Simulation summary

Within r²SCAN+rVV10, SnSbAs (space group Imm2, orthorhombic) is found to have a free-carrier plasma frequency of 6.53 eV, an rms band velocity at the Fermi level of 11.8 ×10⁵ m/s, an electrical resistivity times electron MFP of 14.7 ×10⁻¹⁶ Ω m², a ħω_p,min of 2.30 eV, a largest intraband plasma frequency of 8.12 eV and a resistivity × MFP along the best axis of 9.96 ×10⁻¹⁶ Ω m².
Co(0001) on BaO(110) (rock salt structure) was studied in r²SCAN+rVV10, where its interfacial spacing d equals 1.53 Å.